| Crystal | Symmetry | Functional | Result |
|---|---|---|---|
| MnAu2Ag6 | P-1 | MACE-MPA-0 (machine-learned potential) | cell volume V 159.5 Å³; number of formula units Z 1; volume per atom 17.73 Å³ |
| Al3P2As | I-4m2 | r²SCAN | unit cell volume 254.9 Å³; number of formula units Z 2; volume per atom 21.24 Å³ |